Calculated properties

Ga2PSb [P3m1], P3m1 order with 12% unlike pairs by r2SCAN+D3(BJ) (remark: doubtful: it includes the strain energy of another functional's geometry) -> configurational energy relative to the ordered P3m1 structure containing 25% unlike pairs -2.464 meV atom⁻¹